Simulation summary

titanium phosphide (TiP) in P6_3/mmc was studied in DFT-PBEsol, where its conventional cell volume equals 119.9 Å³ and its number of formula units Z equals 4.
1T-SnSe2 in P-3m1 was studied in PBE+D3, where its conventional cell volume (3 atoms) equals 76.74 Å³.